First-principles data

We ran PBEsol on Zn4V3 in P6/mmm and found that its formation energy from the elements is 0.15 eV per atom.

We ran r²SCAN on NaCa2PuO6 in P21/c and found that its formation energy from the elements is -2.79 eV per atom.